Computed values

We ran r2SCAN on ZnY (R-3m, No. 166) and found that its cell volume V (hexagonal axes, Z = 3) is 150.8 Å³.
We ran PBE on CdTe and found that its cell volume V (Z = 4) is 290.8 Å³.
When ZnGa2GeO6 (R3) is calculated with sX-LDA, the unit cell volume (hexagonal axes) is 278.0 Å³, the number of atoms in the cell is 30 and the volume per atom is 9.268 Å³.
When ordered HgSe₀.₅Te₀.₅ (P3m1, No. 156) is calculated with SevenNet-0 (machine-learned potential), the conventional cell volume is 136.0 Å³, the number of atoms in the cell is 4 and the volume per atom is 33.99 Å³.
When ScB₅N₆ (P3m1, No. 156) is calculated with SevenNet-l3i5 (machine-learned potential), the unit cell volume (12 atoms) is 83.32 Å³ and the volume per atom is 6.944 Å³.
We ran r2SCAN on In₃Pt₂La₃ (P-62m, No. 189) and found that its volume of the conventional unit cell (Z = 1) is 211.8 Å³.
When Mg6S5Se (C222) is calculated with r2SCAN, the cell volume V (Z = 2) is 558.1 Å³.
When Pt₂VS₃Se₃ (P3m1, No. 156) is calculated with r2SCAN+rVV10, the volume of the unit cell is 177.5 Å³ and the number of formula units Z is 1.
We ran MACE-MPA-0 (machine-learned potential) on Sn₄Ir₄Ti₄LiNa₃ (P-43m, No. 215) and found that its unit cell volume is 265.7 Å³ and its number of atoms in the cell is 16.
When Cs2Cd6As5 (R-3m) is calculated with r2SCAN, the volume of the unit cell (hexagonal axes, Z = 3) is 1143 Å³.
When Ti₂MnMgO₆ (R3, No. 146) is calculated with r2SCAN, the unit cell volume (hexagonal axes) is 314.4 Å³, the number of formula units Z is 3 and the volume per atom is 10.48 Å³.
We ran r2SCAN on Al₅Cu (I4/mcm, No. 140) and found that its unit cell volume (24 atoms) is 386.6 Å³ and its volume per atom is 16.11 Å³.
We ran PET-MAD-S 1.6 (machine-learned potential) on AgLi₄I₅ (R-3m, No. 166) and found that its unit cell volume (hexagonal axes) is 819.4 Å³ and its number of formula units Z is 3.
We ran r2SCAN on Mn3Co6Sn2As (Immm) and found that its cell volume V is 304.1 Å³ and its number of formula units Z is 2.
We ran r2SCAN+rVV10 on Mo₈RuS₁₅ (Cm, No. 8) and found that its volume of the conventional unit cell (Z = 2) is 846.2 Å³.
When Pb₆SnSi (Amm2, No. 38) is calculated with PBEsol, the cell volume V is 445.9 Å³, the number of formula units Z is 2 and the volume per atom is 27.87 Å³.